Computed values

Within r2SCAN, PbGe(PO4)2 (C2/c) (at 600 K) is found to have a frequency below which heat is carried in 100 nm grains (50%) of 166 cm-1 and a frequency below which heat is carried in 100 nm grains (90%) of 637 cm-1.

Within HSE06, Pb2HgO2IBr (Cm) is found to have a computed least direct gap of 3.23 eV, a computed band gap with spin-orbit coupling of 2.45 eV and a computed least direct gap with spin-orbit coupling of 2.82 eV.

Within r2SCAN + spin-orbit coupling, MoTe₄Br (No. 2) (remark: The undoped crystal's own electrons and holes change the coefficient by 10 μV/K or more up to 10¹⁹ per cm³ at 900 K, and the second set's often at heavier doping and lower temperature too. Those values, of which some even have their sign reversed, hang on the gap, and on giving electrons and holes the same relaxation time. r2SCAN usually makes a gap too narrow. HSE06 gives these bands a gap of 1.29 eV) is found to have a undoped carriers of each sign (600 K) of 2.2e+16 per cm³ and a undoped carriers of each sign (900 K) of 9.5e+17 per cm³.

TaGeSi (No. 153) was studied in r2SCAN, where its volume equals 15 Å³/atom.

the sodium lanthanum copper sulfide NaLa₂CuS₄ (No. 63) was studied in r2SCAN+rVV10, where its electron mass (along a) equals 0.43 m_e, its electron mass (along b) equals 0.94 m_e and its electron mass (along c) equals 3.8 m_e.

Within r2SCAN, Sc3Cu4Ge4 (Immm) is found to have a volume of 16 Å³/atom.

Within r2SCAN, BiGaGeO₅ (No. 15) is found to have a mean Bader basin volume (Bi) of 17.4 Å³, a mean Bader basin volume (Ga) of 7.0 Å³, a mean Bader basin volume (Ge) of 7.7 Å³ and a mean Bader basin volume (O) of 13.1 Å³.

Within PBEsol, intermetallic La₂AgIn₃ (No. 8) is found to have a lowest optical phonon at the zone centre (negative if imaginary) of 57.19 cm⁻¹, an electron-phonon coupling constant λ of 0.341 and an electrons' mean free path at 300 K of 4.643 nm.

Y2ScSn2 (P4/mbm) was studied in r2SCAN, where its log moment slope with log volume equals 2.71 and its hydrostatic bulk modulus equals 70.9 GPa.

The (010) surface plane of strontium ruthenium oxide Sr₂Ru₇O₁₈ (No. 2) (terminated by RuO₂ over O) was studied in r2SCAN, where its work function equals 5.7 eV.

Sc3GeC (Cmcm) was studied in r2SCAN, where its electrons per atom (filled shells, Sc 3d) equals 1.8, its band centre from the Fermi level (filled shells, Sc 3d) equals -2.10 eV, its electrons per atom (filled shells, Ge 4s) equals 1.5, its band centre from the Fermi level (filled shells, Ge 4s) equals -8.64 eV, its electrons per atom (filled shells, Ge 4p) equals 3.4 and its band centre from the Fermi level (filled shells, Ge 4p) equals -2.44 eV.

SrZnSb (C2/m) (at 300 K) was studied in r2SCAN+rVV10, where its frequency below which heat is carried (50%) equals 39 cm-1 and its frequency below which heat is carried (90%) equals 95 cm-1.

MgGeTeO₆ (No. 102) was studied in r2SCAN, where its bulk modulus equals 198 GPa.

Within r2SCAN, the strontium cobalt germanide SrCo₃Ge₂ (No. 194) is found to have a permittivity at 633 nm (ε1) of -2.7 and a permittivity at 633 nm (ε2) of 12.

Within r2SCAN, Cu₂In₂TeS₃ (No. 5) is found to have an electron-phonon coupling λ with 0.1 holes per atom in r2SCAN of 0.22, a logarithmic mean energy of the phonons that couple with 0.1 holes per atom in r2SCAN of 12.8 meV, a superconducting temperature by anisotropic theory with 0.1 holes per atom in r2SCAN of 0.0 K and a superconducting temperature with 0.1 holes per atom in r2SCAN of 0.0 K.

Sr4Ti5Si4O22 (C2/m) (at 300 K) was studied in r2SCAN, where its lattice thermal conductivity equals 4.1 W/(m K), its isotopically pure lattice thermal conductivity equals 4.1 W/(m K), its lattice thermal conductivity in 100 nm grains equals 3.2 W/(m K), its lattice thermal diffusivity equals 1.7 mm²/s, its isochoric heat capacity equals 2.42 MJ/(m³ K) and its heat capacity weighted anharmonic linewidth percent of frequency equals 2.5.

SrMgNi8Sn4 (I422) was studied in r2SCAN, where its electrons per atom (filled shells, Ni 3d) equals 9.0, its band centre from the Fermi level (filled shells, Ni 3d) equals -1.71 eV, its electrons per atom (filled shells, Sn 5s) equals 1.5, its band centre from the Fermi level (filled shells, Sn 5s) equals -8.21 eV, its electrons per atom (filled shells, Sn 5p) equals 3.2 and its band centre from the Fermi level (filled shells, Sn 5p) equals -3.60 eV.

Ba2OsH6 (Fm-3m) (at 300 K) was studied in r2SCAN, where its frequency below which heat is carried in 100 nm grains (50%) equals 65 cm-1 and its frequency below which heat is carried in 100 nm grains (90%) equals 104 cm-1.

Within HISS, Al₃N₂P (No. 156) (+1.5% shear, axes [0001] and [112̄0]) (remark: doubtful) is found to have a computed band gap of 0.4 eV.

the yttrium scandium indium nitride YSc₆InN₈ (No. 160) was studied in HSE06, where its computed widest gap near the Fermi level equals 1.206 eV and its computed gap between filled and empty levels equals 1.206 eV.

the copper palladium vanadium oxide CuPdVO₆ (No. 11) was studied in r2SCAN, where its formation energy equals -1.2 eV/atom.

Within r2SCAN+rVV10, the bismuth indium tin selenide BiIn₂SnSe₄ (No. 10) is found to have a states at the Fermi level per eV per atom of its element (Se 4p) of 0.24.

Within r2SCAN, BaSn(BO3)2 (R-3) is found to have an electron mass (in the ab plane) of 0.55 m_e and an electron mass (along c) of 1.4 m_e.

Within r2SCAN with HSE06 band edges, interstitial H in Al5C3N (P63mc) (remark: further charges may be stable) is found to have a transition level above valence band (+1/-1) of 1.09 eV and a transition level below conduction band (+1/-1) of 0.54 eV.

the vanadium tin selenide VSn₂Se₆ (No. 12) (uniaxial [010] strain of +3%) was studied in N12-SX (remark: doubtful: the k-mesh, or the interpolation on it, may be too coarse), where its net magnetic moment equals 0.1 μB/atom.

Within r2SCAN, Zr2Rh on AlGaN2(000-1) is found to have an interface energy of -1.18 J/m².

intermetallic Sc₂MgAu₄Ga (No. 166) was studied in r2SCAN, where its states at the Fermi level equals 0.40 per eV per atom.

the potassium scandium chloride K₃ScCl₆ (No. 148) was studied in r2SCAN+rVV10, where its energy above hull equals 34 meV/atom, its cohesive energy equals 3.89 eV/atom and its density equals 2.00 g/cm³.

the barium yttrium fluoride BaYF₅ (No. 123) was studied in r2SCAN shifted to the HSE06 gap, where its onset of direct absorption at 1 per μm equals 9.18 eV, its computed onset above band gap equals 0.42 eV, its onset of direct absorption at 10 per μm equals 9.43 eV, its direct absorption at 589 nm equals 0.00 per μm and its efficiency of an ideal solar cell 0.5 μm thick by direct absorption equals 0.0 %.

Within strained cells' levels (r2SCAN, without spin-orbit coupling), Ba₃TaSb₃O (No. 62) is found to have a holes' deformation potential of 1.3 eV.

intermetallic ScMg₃ (No. 225) was studied in r2SCAN, where its unscreened plasma energy of free electrons equals 4.68 eV, its lowest plasmon equals 11.36 eV, its plasmonic quality −ε1/ε2 at 633 nm equals 0.60, its sunlight absorbed by an opaque piece equals 37 %, its daylight through a 10 nm film equals 28 % and its mean interband ε2 from 800 to 2500 nm equals 34.

Within r2SCAN, La2Ir3ZnSn4 (P-4m2) is found to have a wavelength (dip in reflectance) of 430 nm and a reflectance (dip in reflectance) of 37 %.